DFT results

CuCo2Cl6 (C2/c) was studied in r²SCAN+U+rVV10, where its average on-site plus induced spin moment μs per Cu equals 1 μB and its average on-site plus induced spin moment μs per Co equals 3 μB.